Computed values

GFN1-xTB (tight binding) gives ordered In<sub>0.2</sub>Ga<sub>0.8</sub>P (R3m) a volume of the unit cell (hexagonal axes, 30 atoms) of 689.7 Å³ and a volume per atom of 22.99 Å³.

DFT-LDA predicts that CuAl2Se4 (I-4) has a volume of the unit cell of 304.9 Å³ and a number of formula units Z of 2.

DFT-LDA gives GeBi<sub>2</sub>S<sub>4</sub> (R-3m) (remark: doubtful: it relaxed to a cell whose proportions differ from the given one's by over 8%) a cell volume (hexagonal axes, Z = 3) of 447.4 Å³.

DFT (PBE) gives Al<sub>8</sub>FeBa<sub>5</sub> (C2/m) a cell volume (Z = 2) of 768.6 Å³ and a volume per atom of 27.45 Å³.

rVV10 gives ZrPt2S2Se4 (P3m1) a unit-cell volume of 200.9 Å³, a number of atoms in the cell of 9 and a volume per atom of 22.33 Å³.

rev-vdW-DF2 predicts that RhCoP (F-43m) has a volume of the unit cell of 152.9 Å³ and a number of formula units Z of 4.

r2SCAN meta-GGA predicts that MgZn4SeTe4 (Imm2) has a cell volume of 564.3 Å³ and a number of formula units Z of 2.

DFT (PBE) predicts that FeNiB2 (Pmn21) has a unit cell volume (8 atoms) of 63.25 Å³.

r2SCAN meta-GGA predicts that ZrHfSr<sub>2</sub>O<sub>6</sub> (I4/m) has a volume of the conventional unit cell of 275.5 Å³ and a number of formula units Z of 2.

r2SCAN+rVV10 gives Pb4HgSnSe6 (P-3m1) a cell volume V (Z = 1) of 330.4 Å³.

DFT (PBEsol) predicts that WCa<sub>3</sub>O<sub>6</sub> (R3) has a cell volume (hexagonal axes) of 394.8 Å³ and a number of formula units Z of 3.

DFT (PBEsol) gives V<sub>3</sub>HfCN<sub>3</sub> (Amm2) a volume of the unit cell of 149.7 Å³, a number of atoms in the cell of 16 and a volume per atom of 9.358 Å³.

SevenNet-l3i5 (machine-learned potential) gives SnCdTe<sub>2</sub> (P4/mmm) a conventional cell volume of 122.9 Å³ and a number of formula units Z of 1.

DFT (PBE) predicts that Tl<sub>5</sub>Te<sub>2</sub>Br (I4/mcm) has a unit cell volume of 1136 Å³ and a number of atoms in the cell of 32.

r2SCAN meta-GGA gives Si<sub>3</sub>P<sub>2</sub> (C2/m) a unit-cell volume (Z = 8) of 875.2 Å³.

HSE06 hybrid DFT predicts that RhKCs<sub>2</sub>F<sub>6</sub> (Fm-3m) has a volume of the unit cell of 763.0 Å³, a number of atoms in the cell of 40 and a volume per atom of 19.07 Å³.

r2SCAN meta-GGA gives cubic Fe4LuP12 (No. 204) a unit cell volume of 463.8 Å³ and a number of formula units Z of 2.

BEEF-vdW predicts that AgAu<sub>5</sub> (P2/m) has a volume of the conventional unit cell (6 atoms) of 111.7 Å³.

PBE+D4 predicts that GaAs has a unit cell volume of 181.9 Å³, a number of formula units Z of 4 and a volume per atom of 22.74 Å³.

r2SCAN meta-GGA predicts that PtRhGd (Imma) has a unit cell volume (12 atoms) of 219.2 Å³.

DFT (PBE) gives purple plague (AuAl<sub>2</sub>) (Fm-3m) a cell volume V (12 atoms) of 222.1 Å³.

r2SCAN meta-GGA predicts that NbK<sub>2</sub>Br<sub>4</sub>I<sub>2</sub> (I4/mmm) has a unit-cell volume (Z = 2) of 634.6 Å³.

r2SCAN meta-GGA predicts that NaYC<sub>2</sub>O<sub>6</sub> (I222) has a unit cell volume (40 atoms) of 645.6 Å³.

DFT (PBEsol) gives AlGa<sub>2</sub>NP<sub>2</sub> (Imm2) a unit cell volume (Z = 2) of 199.1 Å³.

r2SCAN meta-GGA gives HgCd<sub>5</sub>S<sub>3</sub>Te<sub>3</sub> (Cm) a unit cell volume (24 atoms) of 724.0 Å³.

PET-OMAD-S (machine-learned potential) predicts that Pb<sub>6</sub>S<sub>3</sub>Se<sub>2</sub>Te (P4/mmm) has a conventional cell volume of 337.2 Å³ and a number of formula units Z of 1.

r2SCAN meta-GGA gives PdCu<sub>3</sub>Ca<sub>2</sub>Ge<sub>2</sub>P<sub>2</sub> (C2) a volume of the unit cell (20 atoms) of 333.0 Å³.

r2SCAN+rVV10 predicts that AuCa (Cmcm) has a volume of the unit cell of 198.0 Å³, a number of formula units Z of 4 and a volume per atom of 24.75 Å³.

r2SCAN+rVV10 predicts that WCoS<sub>2</sub>Se<sub>2</sub> (P-3m1) has a cell volume (6 atoms) of 105.2 Å³ and a volume per atom of 17.53 Å³.

DFT-LDA predicts that OsTe<sub>2</sub> (Pa-3) has a volume of the conventional unit cell of 257.2 Å³ and a number of atoms in the cell of 12.

r2SCAN meta-GGA predicts that PNO (P3<sub>2</sub>) has a unit cell volume (9 atoms) of 100.1 Å³.

DFT (PBEsol) gives alpha-SrSi<sub>2</sub> a unit-cell volume (Z = 4) of 273.0 Å³.